DFT results

At the LDA level, Nb substituting for Ta in TaPtS2Se2 [P3m1] (1 in 4) (remark: doubtful: it includes the strain energy of another functional's geometry) shows a ΔE_sub of -0.12 eV.
According to r²SCAN+rVV10, Bi3InSn2Se8 [C2/m] has a stiffness coefficient c44 of 15.2 GPa, a stiffness coefficient c55 of 20.1 GPa, a stiffness coefficient c66 of 34.9 GPa, a stiffness coefficient c15 of -2.2 GPa, a stiffness coefficient c25 of -1.1 GPa and a stiffness coefficient c35 of -5.2 GPa.
According to HSE06 + SOC, holes in Cs2Te5 [Cmcm] has a Seebeck coefficient at 300 K and a carrier concentration of 1e+18 cm⁻³ of 412 μV/K, a Seebeck coefficient at 300 K and a carrier concentration of 1e+19 cm⁻³ of 220 μV/K, a Seebeck coefficient at 300 K and a carrier concentration of 1e+20 cm⁻³ of 74 μV/K and a Seebeck coefficient at 300 K and a carrier concentration of 1e+21 cm⁻³ of 50 μV/K.
At the r2SCAN level, Cu6InGe [Pmm2] shows a DOS(E_F) of 0.29 per eV per atom.
According to mTASK, B2 ZrCo [Pm-3m] (remark: not the ground state) has a net magnetization of 0.47 μ_B/atom.
According to r2SCAN, LaRuRhGa2 [I-4m2] has a Bader partial charge averaged over La sites of 1.61 e, a Bader partial charge averaged over Ru sites of -0.78 e, a Bader partial charge averaged over Rh sites of -0.87 e and a Bader partial charge averaged over Ga sites of 0.02 e.
At the r²SCAN+rVV10 level, RbPuSnS3 [P2_1/m] shows a net magnetization of 0.83 μ_B/atom.
At the r²SCAN+U level, mullite-type Bi2Fe4O9 shows a Bi root mean square displacement (1D RMSD) at 298 K of 0.085 Å, a Fe root mean square displacement (1D RMSD) at 298 K of 0.076 Å and an O root mean square displacement (1D RMSD) at 298 K of 0.101 Å.